Simulation summary

PET-OMat-S (machine-learned potential) run on CrB-type manganese monoboride finished: unit cell volume = 66.57 Å³, number of atoms in the cell = 8
PET-MAD-S 1.6+D3(BJ) (machine-learned potential) run on BaLuAgS2Te (Cmcm) finished: unit cell volume (24 atoms) = 648.8 Å³
PBEsol run on Pt2GeSi (Pmn21) finished: unit cell volume = 124.5 Å³, number of formula units Z = 2
PBE run on NaCuInS3 (Imm2) finished: unit cell volume = 243.4 Å³, number of atoms in the cell = 12, volume per atom = 20.29 Å³
r2SCAN+rVV10 run on Sc2Ge2Te5 (P-3m1) finished: unit cell volume (9 atoms) = 256.5 Å³
PBE run on WMo (P4/mmm) finished: unit cell volume = 95.90 Å³, number of atoms in the cell = 6
EAM (force field) run on CoNiPd2 (Pmm2) finished: unit cell volume = 105.1 Å³, number of atoms in the cell = 8
rev-vdW-DF2 run on cooperite (platinum monosulfide) finished: unit cell volume = 75.12 Å³, number of atoms in the cell = 4
r2SCAN+rVV10 run on cadmium tin nitride (R-3m) finished: unit cell volume (hexagonal axes, Z = 3) = 151.4 Å³, volume per atom = 12.62 Å³
r2SCAN run on Fe4ZrSi3 (P4/mmm) finished: unit cell volume (Z = 1) = 91.98 Å³, volume per atom = 11.50 Å³
PET-OMAD-S (machine-learned potential) run on 3C-germanium carbide finished: unit cell volume = 95.08 Å³, number of atoms in the cell = 8
PBEsol run on In2AsSb (P3m1) finished: unit cell volume = 125.6 Å³, number of atoms in the cell = 4